DFT results

1. TiAlC2 (space group P4/mmm, No. 123), at the lattice parameters of HfAlC2: BEEF-vdW lowest zone-center optical phonon frequency (negative if imaginary) 129.8 cm-1
2. Na3TeF (space group Pm-3m, No. 221), under biaxial strain of -1.6% in the (001) plane: hybrid DFT (HSE06) lowest zone-center optical phonon frequency (negative if imaginary) 109.9 cm-1